r²SCAN+U gives Mn5VO8 (#12) a formation energy from the elements of -2.15 eV atom⁻¹.
r²SCAN+rVV10 gives SrSnSe2 (P21/c) a formation energy from the elements of -1.42 eV atom⁻¹.
r2SCAN gives Y3CoO6 (Cmc21) a formation energy from the elements of -3.20 eV atom⁻¹.
r2SCAN predicts that Na2Mg(SO4)2·4H2O (P21/c) has a formation energy from the elements of -1.58 eV atom⁻¹.
PBEsol+D3 gives MgZn2Se2Te (#36) (remark: doubtful: it includes the strain energy of another functional's geometry) a formation energy from the elements of -0.72 eV atom⁻¹.
optB86b-vdW gives brownmillerite-type Sr2Co2O5 (#46) a formation energy from the elements of -1.99 eV atom⁻¹.
r²SCAN+SOC gives Nb10Pb7 (P-31m) a formation energy from the elements of 0.21 eV atom⁻¹.
HSE06 gives SnNi2S3 (#164) (remark: doubtful) a formation energy from the elements of -0.53 eV atom⁻¹.